Simulation summary

* cubic SrMg₃Ni intermetallic (Pm3̄m): r2SCAN meta-GGA modulus of rigidity 21.0 GPa, Young's modulus of elasticity 53.7 GPa, transverse contraction ratio 0.28, ρ 2.95 g/cm^3, bulk modulus (K) 40.0 GPa, universal anisotropy factor AU 2.2
* cubic Au₂HfAl intermetallic (Fm3̄m), (100) surface, half a layer of Au termination above HfAl: r2SCAN meta-GGA average surface stress (fxx + fyy)/2 (positive in tension) 1.3 N/m